First-principles data

tetragonal Ta4CoP in #124
functional: r²SCAN
formation enthalpy: -0.5 eV atom⁻¹

rhombohedral WN in #166
functional: GGA-PBE
density: 10.29 g/cc
E_coh: 6.83 eV atom⁻¹
N(E_F): 0.33 per eV per atom
experiment: WN (phase not stated): density 15940 kg/m³

TmNiSi in Pnma
functional: GGA-PBE
density: 8.56 g/cc
decomposition energy (negative if stable): -50 meV/atom
N(E_F): 0.56 per eV per atom

Li2AlZn in Pmma, 2 + 2 superlattice
functional: PBE+D4
calculated E_gap: 0.0 eV